Simulation summary

## Pd4Cu2AgH3 [I4mm]
isotropic Eliashberg theory in r2SCAN results
superconducting critical temperature T$_{c}$ (isotropic Migdal–Eliashberg, r2SCAN, with any spin–orbit coupling correction): 4.9 K

## rhombohedral Sc$_{2}$NbMo$_{2}$C$_{4}$H [#160], spin-orbit: if heavy
isotropic Eliashberg theory in r2SCAN results
superconducting critical temperature T$_{c}$ (isotropic Migdal–Eliashberg, r2SCAN, with any spin–orbit coupling correction): 9.4 K

## rhombohedral zirconium [#166], spin-orbit: if heavy
isotropic Eliashberg theory in r2SCAN results
superconducting critical temperature T$_{c}$ (isotropic Migdal–Eliashberg, r2SCAN, with any spin–orbit coupling correction): 9.9 K

## orthorhombic NbPo$_{3}$ [#63], spin-orbit: if heavy
Eliashberg theory (on r2SCAN's linear response, with PBEsol's spin-orbit correction) results
superconducting critical temperature T$_{c}$ (isotropic Migdal–Eliashberg, r2SCAN, with any spin–orbit coupling correction): 0.7 K
T$_{c}$ (anisotropic Eliashberg, r2SCAN, any SOC correction included): 0.8 K
electron-phonon coupling strength from r²SCAN with any correction for spin-orbit interaction: 0.50
logarithmic average phonon frequency ω$_{log}$ in r2SCAN, including any spin-orbit correction: 10.0 meV
Sommerfeld coefficient γ (r2SCAN, SOC-corrected where applicable): 8.70 mJ/(mol K²)
clean-limit London penetration depth (r2SCAN, with any spin-orbit correction): 112 nm

## L12 LiAl$_{3}$, spin-orbit: if heavy
isotropic Eliashberg theory in r2SCAN results
superconducting critical temperature T$_{c}$ (isotropic Migdal–Eliashberg, r2SCAN, with any spin–orbit coupling correction): 0.3 K

## ZrNb13N [P4/mmm], spin-orbit: if heavy
isotropic Eliashberg theory in r2SCAN results
superconducting critical temperature T$_{c}$ (isotropic Migdal–Eliashberg, r2SCAN, with any spin–orbit coupling correction): 15.9 K